Simulation summary

When zincblende cadmium telluride (space group F-43m, No. 216) is calculated with PBEsol, the Poisson's ratio (Hill average) is 0.348, the longitudinal speed of sound in a polycrystal is 3.216 km/s, the transverse speed of sound in a polycrystal is 1.552 km/s and the elastic Debye temperature is 160.0 K. Experiment gives CdTe (F-43m) a Poisson's ratio of 0.41 (zincblende), a longitudinal speed of sound of 3.4 km/s (zincblende, 300 K), a transverse speed of sound of 1.7 km/s (zincblende, 300 K) and a Debye temperature of 160 K (calorimetric, limit T to 0 K).
We ran r2SCAN on cubic ScN (scandium mononitride) (space group F-43m, No. 216) (using the InN cell parameters) and found that its Poisson's ratio (Hill average) is 0.308, its longitudinal speed of sound in a polycrystal is 7.641 km/s, its transverse speed of sound in a polycrystal is 4.027 km/s and its elastic Debye temperature is 535.6 K. When unstrained ScN (Fm-3m) is measured, the Debye temperature is 721 K.